Calculated properties

Calculations on Ba3As2O8(01-12) (R-3m) on top of BaSrTi2O6(100) (I4mm) [perovskite (110)] with r2SCAN+rVV10 with HSE06 band edges yield a valence-band offset (Ba3As2O8 minus BaSrTi2O6) of 0.10 eV and a conduction-band offset (Ba3As2O8 minus BaSrTi2O6) of 3.07 eV.